Calculated properties

With HSE06, we obtain for RbNa2Ag3P2 (C2/m) a unit cell volume (16 atoms) of 388.8 Å³.
Calculations on W2SnS6 (P3m1) with LDA yield a volume of the conventional unit cell (9 atoms) of 164.4 Å³.
With PBEsol, we obtain for CaZnF5 (C2/c) a unit cell volume of 398.2 Å³ and a number of atoms in the cell of 28.
Calculations on CsCu3O2 (P-3m1) with SevenNet-l3i5 (machine-learned potential) yield a conventional cell volume (6 atoms) of 131.3 Å³.
With r2SCAN, we obtain for Ho3Ni6Si2 (Im-3m) a unit cell volume (Z = 4) of 652.5 Å³.
Calculations on Ga4N3As (P3m1) with LDA yield a unit cell volume of 107.0 Å³ and a number of formula units Z of 1.
With r2SCAN, we obtain for C15 CaIr2 a cell volume (24 atoms) of 427.0 Å³ and a volume per atom of 17.79 Å³.
Calculations on YMnAs2 (R-3m) with r2SCAN yield a unit cell volume (hexagonal axes) of 254.6 Å³ and a number of atoms in the cell of 12.
Calculations on PtAg2Sn4 (C2/m) with rev-vdW-DF2 yield a volume of the conventional unit cell of 331.7 Å³, a number of atoms in the cell of 14 and a volume per atom of 23.69 Å³.
Calculations on PtPd6Au2 (C2/m) with SevenNet-l3i5 (machine-learned potential) yield a unit-cell volume of 288.3 Å³ and a number of atoms in the cell of 18.
Calculations on Mn3Fe2CoAs3 (Amm2) with PBE yield a unit cell volume (Z = 2) of 233.5 Å³.
Calculations on Ti2CSn MAX phase (P6_3/mmc) with WC yield a unit cell volume of 117.6 Å³ and a number of formula units Z of 2.
With r2SCAN, we obtain for Nb3GeC (Cmcm) a cell volume of 295.2 Å³, a number of atoms in the cell of 20 and a volume per atom of 14.76 Å³.
Calculations on In2GeSnO7 (Cm) with MACE-MPA-0 (machine-learned potential) yield a conventional cell volume (Z = 2) of 315.3 Å³.
Calculations on CaNi2CoO6 (C2/m) with r2SCAN yield a volume of the unit cell (40 atoms) of 447.2 Å³.
Calculations on Ru5Au (P4/mmm) with HSE06 yield a unit cell volume of 83.69 Å³ and a number of formula units Z of 1.
Calculations on Y6CoSb2 (P-62m) with PBEsol yield a cell volume of 231.1 Å³ and a number of formula units Z of 1.
With vdW-DF-cx, we obtain for Ti2VMoSi4 (Pmm2) a unit-cell volume of 114.2 Å³ and a number of formula units Z of 1.
Calculations on SrZnCuGe2 (I-4m2) with PBEsol yield a cell volume of 186.8 Å³ and a number of atoms in the cell of 10.
Calculations on Hf5ZrCo2 (Cm) with SevenNet-l3i5 (machine-learned potential) yield a cell volume (16 atoms) of 309.5 Å³.
With PET-OMat-S (machine-learned potential), we obtain for Li3CuNi3O8 (R-3m) a unit cell volume (hexagonal axes, 45 atoms) of 420.8 Å³.
Calculations on MgLa2Al (P4/mmm) with r2SCAN+rVV10 yield a unit cell volume (Z = 1) of 116.9 Å³.
Calculations on Sn4OS3 (Pmn2_1) with r2SCAN+rVV10 yield a unit cell volume of 398.4 Å³ and a number of formula units Z of 2.
Calculations on BaHo2CuO5 (Pnma) with r2SCAN+U yield a volume of the conventional unit cell of 484.9 Å³ and a number of atoms in the cell of 36.
With LDA, we obtain for Si5Ge2Sn3 (Cm) a volume of the conventional unit cell of 468.4 Å³ and a number of formula units Z of 2.
Calculations on Hf3Mo2Pd (P4/mmm) with r2SCAN yield a unit cell volume (Z = 1) of 108.7 Å³.
Calculations on CsLiAuSCl (Pnma) with r2SCAN yield a cell volume V of 643.8 Å³ and a number of formula units Z of 4.
Calculations on GeSiC (Imm2) with PBE+D3(BJ) yield a volume of the conventional unit cell (12 atoms) of 171.5 Å³.
With r2SCAN+rVV10, we obtain for BiScO2 (R-3) a volume of the conventional unit cell (hexagonal axes, 72 atoms) of 1266 Å³.
With r2SCAN+D3(BJ), we obtain for HfTiSe6 (Pm) a volume of the unit cell of 180.8 Å³ and a number of atoms in the cell of 8.
Calculations on Hf2Cu3 (P4/nmm) with PBEsol yield a unit cell volume (Z = 2) of 154.1 Å³ and a volume per atom of 15.41 Å³.
Calculations on YCu4Ga (Cmmm) with PET-OMAD-S (machine-learned potential) yield a unit cell volume (Z = 2) of 176.4 Å³ and a volume per atom of 14.70 Å³.